Compound, Space group, Method, est. Ce(III) 5d-to-4f transition energy in emission [eV]
Ca2BN2H, Pnma, "an estimate of Ce³⁺'s light (r2SCAN+U ΔSCF and a learned potential's force constants, scaled to measurement)", 1.76
SrCdGeS4, Ama2, "an estimate of Ce³⁺'s light (r2SCAN+U ΔSCF and a learned potential's force constants, scaled to measurement)", 2.96
Li4Ca3Si2N6, C2/m, "an estimate of Ce³⁺'s light (r2SCAN+U ΔSCF and a learned potential's force constants, scaled to measurement)", 1.37
LaMgBePN4, P1, "an estimate of Ce³⁺'s light (r2SCAN+U ΔSCF and a learned potential's force constants, scaled to measurement)", 1.84